cubic AuBa [#221], (110) slab; PBE; surface formation energy 0.41 J/m²
monoclinic ThNa2K3P3 [#12]; r2SCAN+rVV10; enthalpy of formation -0.70 eV atom⁻¹